* Bi2O2S [I4/mmm], electrons: r2SCAN + spin-orbit coupling (remark: The undoped crystal's own electrons and holes change the coefficient by 10 μV/K or more up to 10¹⁸ per cm³ at 900 K, and the second set's often at heavier doping and lower temperature too. Those values hang on the gap, and on giving electrons and holes the same relaxation time. r2SCAN usually makes a gap too narrow. HSE06 gives these bands a gap of 1.27 eV) (PF/τ)_max (300 K) 4.0 ×10¹⁰ W/(m K² s), (PF/τ)_max (600 K) 14 ×10¹⁰ W/(m K² s), (PF/τ)_max (900 K) 28 ×10¹⁰ W/(m K² s)
* AcCuTh2N4 [Cmcm]: DFT (r2SCAN) effective hole mass parallel to a 0.75 m₀, mh* along c 2.3 m₀, hole effective mass along [010] 3.6 m₀
* MnMoSe4 [P-6m2]: r2SCAN+rVV10 mean atomic volume 20.7 A^3/atom
* Li13Sn5 [P-3m1]: DFT (r2SCAN) average atomic basin volume of lithium from Bader analysis 4.0 Å³, average atomic basin volume of tin from Bader analysis 54.4 Å³
* LiBiTi2O6 [P4mm]: LDA+U (remark: doubtful: it relaxed to a cell whose proportions differ from the given one's by over 8%) stiffness matrix element C44 -29.62 GPa
* EuPt2H6 [P4/mmm]: DFT (r2SCAN) average atomic basin volume of europium from Bader analysis 17.0 Å³, average atomic basin volume of platinum from Bader analysis 22.5 Å³, average atomic basin volume of hydrogen from Bader analysis 5.4 Å³
* Ta2SnO6 [C2/c], -2% uniaxial strain along [010]: DD-r2SCANH calculated energy band gap 3.54 eV
* KAg5F8 [P1]: DFT (r2SCAN) maximum sphere-projected spin moment 0.46 Bohr magnetons
* LaPdSn2 [Cmcm]: rMS-RPBEl (remark: doubtful: it includes the strain energy of another functional's geometry) formation energy -0.88 eV/atom
* hexagonal lanthanum oxide, interstitial hydrogen atom paired with interstitial oxygen: hybrid DFT (HSE06) net magnetic moment of the defect with charge +1 0 Bohr magnetons, net magnetic moment of the defect with charge -1 0 Bohr magnetons
* In3PAsN [Imm2]: WC (remark: doubtful: it includes the strain energy of another functional's geometry) formation energy 0.00 eV/atom
* Nb2AuAl3 [P63/mmc]: DFT (r2SCAN) worst-axis ρ0λ 51.0 ×10⁻¹⁶ Ω m²
* TaNbB4 [Immm]: DFT (r2SCAN) calculated energy gap including spin-orbit interaction 0.00 eV
* Li3LaI6 [C2]: hybrid DFT (HSE06) calculated direct band gap 4.12 eV, calculated energy gap including spin-orbit interaction 3.70 eV, calculated minimum direct band gap with spin-orbit coupling 3.96 eV
* Li2NdReN4 [Pmn21]: r2SCAN shifted to the HSE06 gap long-wavelength refractive index 2.54, ε∞ 6.44, refractive index n (λ = 589 nm) 2.70, Δn(λ → ∞) 0.115, Δn at 589 nm 0.149, Abbe no. 12
* Ca2LaBiO6 [R-3]: DFT (PBEsol) (remark: doubtful) hole conductivity effective mass (directional harmonic mean) 2.760 m₀
* CaPd2As3P [Imm2]: revTPSS average DOS within approximately ±0.4 eV of the Fermi level 0.292 states/eV per atom
* a-In–Zn–W–O (32.4 at.% In, 4.7 at.% Zn, 2.4 at.% W and 60.5 at.% O): r2SCAN+rVV10 (remark: a learned potential made the glass) optical relative permittivity ε_opt 4.50, total static dielectric constant 17.4
* BaCuTeF [P4/nmm]: r2SCAN+D3(BJ) mean atomic volume 22.5 A^3/atom
* CuMnSe2 [P-4m2]: DFT (r2SCAN) wavelength of the reflectance dip 680 nm, reflectance R(λ_dip) 3 %
* Cu2GeSTe2 [Imm2], +1.5% strain applied along the [001] axis: DFT (r2SCAN) lattice constant a 4.152 angstrom, b 12.21 angstrom, c 5.651 angstrom, calculated density 5.648 g/cm³, average nearest-neighbor distance ⟨dNN⟩ 2.389 angstrom, distance from copper to the closest atom in its first coordination shell 2.266 angstrom
* TaCoCuAl [F-43m], (110) surface, 4.2 Å film: HISS+SOC calculated energy band gap 0.20 eV
* Ti2Co3RhSn2 [Pn-3m], double counting: fixed, bands: r2scan, kelvin: 600: r2SCAN+DMFT at 600 K with a fixed double counting minimum of the magnetic-ion character at the VBM and at the CBM (DMFT, 0 if gapless or if the gap is set by a wide band) 0.00 %
* ordered CuGaTe0.5S1.5 [C2], sulfur antisite on the tellurium site, at the defect's most favorable μ limit: r2SCAN with HSE06 band edges (remark: Its formation energy is below zero at every Fermi level, so either the crystal takes up this defect in bulk, or a competing phase that would limit it isn't listed) ΔEf(q = 0) with the Fermi energy at the VBM -0.14 eV, ΔEf(q = -1) with the Fermi energy at the VBM 2.16 eV, ΔEf(q = -2) with the Fermi energy at the VBM 4.17 eV